DFT results

We ran r2SCAN+U on BaAg23CdNi7F48 (P-1) and found that its volumetric mass density is 6.09 g/cm3.